Simulation summary

1. AgBaGaSn2 (I4mm): HISS conventional cell volume 264.3 Å³, number of atoms in the cell 10, volume per atom 26.43 Å³
2. C10H6N6O3 (P-1): r2SCAN+rVV10 volume of the conventional unit cell (50 atoms) 521.0 Å³
3. Ag2CdSnTe4 (I-42m): DFT-PBEsol volume of the conventional unit cell 525.1 Å³, number of atoms in the cell 16
4. Co5MgY12 (Immm): DFT-r2SCAN unit-cell volume 910.4 Å³, number of formula units Z 2